{"formula": "Bi2SeSTe", "sg": "Cm", "xc": "vdW-DF", "ΔH_mix relative to Bi2Se2Te (R-3m) and Bi2S2Te (R-3m) [meV per atom]": 0.250}